First-principles data

| crystal | space group | method | result |
|---|---|---|---|
| BiSbO₄ | I4₁/a, tetragonal | SG4 | cell volume V 323.3 Å³; number of atoms in the cell 24 |
| ScSe | P6₃/mmc, hexagonal | r²SCAN | cell volume (8 atoms) 163.2 Å³ |
| wurtzite-derived Mg₂SbN₃ | - | HSE06 | volume of the conventional unit cell 322.1 Å³; number of atoms in the cell 24 |
| Zn | Cmcm, orthorhombic | GGA-PBEsol | volume of the conventional unit cell 57.11 Å³; number of atoms in the cell 4 |
| SnCSi₂O₈ | Imm2, orthorhombic | GGA-PBEsol | unit cell volume 237.7 Å³; number of formula units Z 2; volume per atom 9.904 Å³ |
| Co₄As₃PS₄ | Cm, monoclinic | r²SCAN | conventional cell volume 344.6 Å³; number of formula units Z 2 |
| LaSi₂ | C2/m, monoclinic | r²SCAN | unit cell volume (12 atoms) 271.2 Å³ |
| Cs2NiF4 | P4/mmm | r²SCAN+U | unit cell volume (14 atoms) 257.3 Å³; volume per atom 18.38 Å³ |
| Mg5Rh2ZnIn2 | P4/mbm | r²SCAN | unit cell volume 377.6 Å³; number of atoms in the cell 20 |
| PbPt₂₄Ni₇ | Pm3̄m, cubic | r²SCAN | volume of the unit cell (Z = 1) 471.7 Å³; volume per atom 14.74 Å³ |
| SnThI₆ | P3̄1c, trigonal | r²SCAN+rVV10 | conventional cell volume 717.3 Å³; number of formula units Z 2 |
| wurtzite CdTe | - | SevenNet-l3i5 (machine-learned potential) | unit-cell volume 145.6 Å³; number of atoms in the cell 4 |
| W2IrRu | P4/mmm | revTPSS | volume of the conventional unit cell 58.18 Å³; number of atoms in the cell 4; volume per atom 14.54 Å³ |
| ZrSc₅N₆ | C2/m, monoclinic | r²SCAN | cell volume V 275.3 Å³; number of formula units Z 2 |
| Ag2ThI6 | C2/m | r²SCAN+rVV10 | cell volume (18 atoms) 712.3 Å³ |
| Bi₂CdIr₂La | P4̄m2, tetragonal | r²SCAN+rVV10 | cell volume (6 atoms) 147.6 Å³ |